AlMnCoO₄ (space group P4₁22) / r2SCAN+U / NV (300 K) 9.2e+19 per cm³ / valence-band separation Ev1 − Ev2 within the VBM spin channel 0.14 eV / energy separation between the spin-up and spin-down valence-band maxima 1.42 eV
PdK₃F₆ (space group P2₁/c) / DFT (r2SCAN) / NV (300 K) 1e+21 per cm³ / valence-band separation Ev1 − Ev2 within the VBM spin channel 0.00 eV / energy separation between the spin-up and spin-down valence-band maxima 1.21 eV